DFT results

| Crystal | Symmetry | Case | Method | Remark | Work function Φ [eV] |
|---|---|---|---|---|---|
| orthorhombic thallium nickelate (TlNiO₃) | Pnma, #62 | (100) face, 8.0 Å slab | PBEsol | doubtful | 6.05 |
| tetragonal Y₂Pd | I4/mcm, #140 | (312) face | r²SCAN | - | 2.93 |